Computed values

Q: What does DFT (PBEsol) give for LuGa2AlO6 (R3)?
A: The cell volume V (hexagonal axes, Z = 3) is 310.2 Å³.

Q: What does r2SCAN meta-GGA give for wolframite-type MgMoO4 (P2/c)?
A: The conventional cell volume is 130.2 Å³, the number of formula units Z is 2 and the volume per atom is 10.85 Å³.

Task: estimate the r2SCAN meta-GGA result for ordered W0.625Mo0.375 (R32).
Answer: volume of the conventional unit cell (hexagonal axes, 24 atoms) 385.1 Å³

Q: What does r2SCAN meta-GGA give for CuRhO(AsO4) (C2/c)?
A: The unit cell volume (Z = 4) is 366.1 Å³ and the volume per atom is 11.44 Å³.